Calculated properties

When BaHgO2 [R-3m, #166] is calculated with G0W0 from r2SCAN (with r2SCAN's spin-orbit coupling added), the theoretical G0W0+SOC direct band gap is 4.62 eV and the smallest vertical gap minus band gap by single-shot GW including spin-orbit effects is 0.00 eV. When Ag2In2GeSe6 [Cc, #9] is calculated with G0W0 from r2SCAN (with r2SCAN's spin-orbit coupling added), the theoretical G0W0+SOC direct band gap is 1.49 eV and the smallest vertical gap minus band gap by single-shot GW including spin-orbit effects is 0.00 eV.